DFT results

Formula  Space group  Functional  Remark  Result
rhombohedral Sc<sub>2</sub>In<sub>2</sub>YN<sub>5</sub>  R3m  PET-OMAD-S+D3(BJ) (machine-learned potential)  -  cell volume V (hexagonal axes, 30 atoms) 360.6 Å³
monoclinic VCl<sub>2</sub>  C2/m  PET-OMat-S+D3(BJ) (machine-learned potential)  doubtful: it relaxed to a cell whose proportions differ from the given one's by over 8%  volume of the unit cell 125.1 Å³; number of formula units Z 2; volume per atom 20.85 Å³
trigonal ScMgBi<sub>2</sub>  P-3m1  r2SCAN+rVV10  -  unit cell volume 109.4 Å³; number of atoms in the cell 4; volume per atom 27.34 Å³
orthorhombic Fe<sub>6</sub>Ni<sub>5</sub>Ir  Cmmm  r2SCAN  -  conventional cell volume 278.2 Å³; number of atoms in the cell 24; volume per atom 11.59 Å³
SiO2  Ama2  r2SCAN0  -  cell volume V 362.9 Å³; number of atoms in the cell 24
tetragonal Rh<sub>2</sub>PdPt<sub>3</sub>  P4/mmm  r2SCAN  -  unit cell volume 88.50 Å³; number of formula units Z 1
rhombohedral Na<sub>4</sub>SrSb<sub>2</sub>  R-3m  r2SCAN+rVV10  -  unit cell volume (hexagonal axes, Z = 3) 618.4 Å³
LiCa4SbAs2O  I4/mcm  r2SCAN+rVV10  -  unit-cell volume (36 atoms) 823.3 Å³
trigonal Sc<sub>3</sub>NiAu<sub>2</sub>  P-3m1  PBEsol  -  volume of the conventional unit cell 213.8 Å³; number of formula units Z 2; volume per atom 17.82 Å³
monoclinic Na<sub>2</sub>BiInS<sub>4</sub>  P2/m  SevenNet-0 (machine-learned potential)  -  conventional cell volume (8 atoms) 184.8 Å³; volume per atom 23.10 Å³
monoclinic Ag<sub>2</sub>In<sub>2</sub>Se<sub>3</sub>Te  C2  SevenNet-l3i5 (machine-learned potential)  -  unit cell volume 486.7 Å³; number of formula units Z 2
rhombohedral LaAl<sub>4</sub>AgS<sub>8</sub>  R3m  PET-OMat-S (machine-learned potential)  -  unit cell volume (hexagonal axes, 42 atoms) 871.2 Å³; volume per atom 20.74 Å³
CuCdGaTe3  Cm  MACE-MPA-0 (machine-learned potential)  -  unit-cell volume 372.2 Å³; number of formula units Z 2
Mg4FeSTe4  I-4  PBEsol  -  cell volume (Z = 2) 593.1 Å³
TiWSSe3  P3m1  BEEF-vdW  -  cell volume V (6 atoms) 134.7 Å³; volume per atom 22.45 Å³
PtSn4-type IrSn<sub>4</sub>  -  r2SCAN  -  conventional cell volume (Z = 4) 463.6 Å³
tetragonal SrMg<sub>6</sub>In<sub>2</sub>  P4/mmm  HSE06  -  unit-cell volume (Z = 1) 234.8 Å³
monoclinic Bi<sub>3</sub>SbSeTe<sub>5</sub>  Cm  PET-OMat-S+D3(BJ) (machine-learned potential)  -  conventional cell volume (Z = 2) 650.1 Å³
alpha-SrSi<sub>2</sub>  -  WC  -  unit-cell volume 276.9 Å³; number of atoms in the cell 12; volume per atom 23.07 Å³
monoclinic N<sub>3</sub>SO<sub>2</sub>F  Cc  r2SCAN+D4  -  unit cell volume 392.3 Å³; number of atoms in the cell 28
LT-TiPtGe  -  PBEsol  -  unit cell volume 206.9 Å³; number of formula units Z 4
Cd5SeTe4  R3m  PBEsol  -  volume of the conventional unit cell (hexagonal axes) 979.2 Å³; number of atoms in the cell 30
cubic MnCo<sub>3</sub>  Pm-3m  OFR2  doubtful  unit cell volume (Z = 1) 41.81 Å³
hexagonal SrTe  P6<sub>3</sub>/mmc  r2SCAN+rVV10  -  unit cell volume (4 atoms) 150.0 Å³; volume per atom 37.49 Å³
tetragonal Ta<sub>4</sub>BN  I-4m2  PBEsol  -  cell volume 166.9 Å³; number of atoms in the cell 12
triclinic Cd<sub>8</sub>Zn<sub>4</sub>Se<sub>3</sub>S<sub>5</sub>Te<sub>4</sub>  P1  PET-MAD-S 1.6 (machine-learned potential)  -  volume of the unit cell (Z = 1) 651.3 Å³
SnPb4Ge5  I-4  LAK  -  unit cell volume 676.9 Å³; number of formula units Z 2
orthorhombic CsFeS<sub>2</sub>  Immm  r2SCAN  -  conventional cell volume (16 atoms) 474.1 Å³
SrPd6In6  Immm  r2SCAN  -  unit-cell volume (26 atoms) 505.4 Å³; volume per atom 19.44 Å³
cubic ZrCu<sub>2</sub>Ag  Fm-3m  PBEsol  -  unit cell volume 244.1 Å³; number of formula units Z 4; volume per atom 15.25 Å³
PbGaF5  P212121  r2SCAN  -  unit-cell volume (Z = 4) 370.2 Å³
rhombohedral NiCrF<sub>6</sub>  R-3  MACE-MPA-0 (machine-learned potential)  -  cell volume V (hexagonal axes) 321.1 Å³; number of formula units Z 3; volume per atom 13.38 Å³